compound & space group & functional & remark & result \\
\hline
orthorhombic Mo3Ta & #65 & AM05 & - & volume of the conventional unit cell 126.3 Å³; number of formula units Z 2 \\
Mg4AgAu3 & Im-3m & LDA & - & volume of the conventional unit cell 267.2 Å³; number of formula units Z 2 \\
monoclinic Ti3W4ZrSi8 & #6 & MACE-MPA-0 (machine-learned potential) & doubtful: it relaxed to a cell whose proportions differ from the given one's by over 8% & volume of the conventional unit cell 235.1 Å³; number of formula units Z 1 \\
monoclinic Cu8Ag6PtNi & #6 & PBEsol & - & volume of the conventional unit cell (16 atoms) 218.1 Å³ \\
MnFeHfN3 & P63mc & r2SCAN & - & volume of the conventional unit cell (12 atoms) 142.0 Å³; volume per atom 11.83 Å³ \\
orthorhombic Ga2Al2N2AsSb & #25 & PBEsol & - & volume of the conventional unit cell 141.8 Å³; number of formula units Z 1 \\
hexagonal AgAu2 & #194 & PBE+D4 & - & volume of the conventional unit cell (6 atoms) 104.5 Å³; volume per atom 17.42 Å³ \\
monoclinic RbH2ZnOI3 & #9 & MACE-MPA-0 (machine-learned potential) & - & volume of the conventional unit cell (Z = 4) 1040 Å³ \\
Au2BrCl3 & P-1 & r2SCAN+rVV10 & - & volume of the conventional unit cell 308.4 Å³; number of formula units Z 2 \\
hexagonal Cu4NiCa & #187 & r2SCAN & - & volume of the conventional unit cell 86.04 Å³; number of formula units Z 1 \\
orthorhombic Hg4CdSe4Te & #44 & PBE & - & volume of the conventional unit cell 634.1 Å³; number of formula units Z 2 \\
orthorhombic SnSiO4 & #30 & rigid-ion Morse (force field) & - & volume of the conventional unit cell 126.3 Å³; number of formula units Z 2; volume per atom 10.52 Å³ \\
tetragonal Ru2BaP2 & #139 & MACE-MPA-0 (machine-learned potential) & - & volume of the conventional unit cell (Z = 2) 203.3 Å³; volume per atom 20.33 Å³ \\
AuCsBr3 perovskite & #139 & PBEsol & - & volume of the conventional unit cell (Z = 4) 654.7 Å³ \\
hexagonal Sr2TeS & #194 & r2SCAN+rVV10 & - & volume of the conventional unit cell 256.0 Å³; number of atoms in the cell 8; volume per atom 32.00 Å³ \\
hexagonal WZrC2 & #187 & r2SCAN & - & volume of the conventional unit cell 45.58 Å³; number of atoms in the cell 4 \\